DFT results

Rb2ZrO3 in Cmcm
functional: r2SCAN
m_h* (∥ c): 1.2 m0
m_h* along b: 2.3 m0
effective hole mass parallel to a: 37 m0

Rb8Ga5H15 in Fd-3
functional: r2SCAN
Rb phonon band center: 61 1/cm
Ga phonon band center: 142 1/cm
H phonon band center: 841 1/cm